First-principles data

When weberite-type La3NbO7 in Pnma, no. 62 (at 300 K) is calculated with r²SCAN, the κL is 1.8 W m-1 K-1, the kL (no isotope scattering) is 1.8 W m-1 K-1, the lattice thermal conductivity of a polycrystal with 100 nm grains is 1.6 W m-1 K-1, the lattice thermal diffusivity (D_lat) is 0.81 mm²/s, the constant-volume volumetric heat capacity ρc_v is 2.26 MJ/(m³ K) and the heat-capacity-weighted mean anharmonic linewidth relative to frequency (%) is 5.5.

When zeta-vanadium(V) oxide in C2/m, no. 12 is calculated with r2SCAN+U, the magnetization M is 0.00 μB/atom.